SnGa4Zn (C2/m) by r²SCAN -> states at the Fermi level 0.37 per eV per atom
Mo3Zr4 (P6/mmm) by r²SCAN -> states at the Fermi level 0.98 per eV per atom
RhHoSi (Pnma) by r²SCAN -> states at the Fermi level 0.41 per eV per atom
Fe3Cu2Sr4O8Se2 (I4/mmm) by r²SCAN -> states at the Fermi level 0.13 per eV per atom
Ga4Au3Sr2Sb (P-4m2) by r²SCAN -> states at the Fermi level 0.31 per eV per atom
Ru2CaP2 (I4/mmm) by r²SCAN -> states at the Fermi level 0.25 per eV per atom
AuPd14Y (P4/mmm) by r²SCAN -> states at the Fermi level 1.31 per eV per atom
Sn2Y (Cmcm) by r²SCAN -> states at the Fermi level 0.39 per eV per atom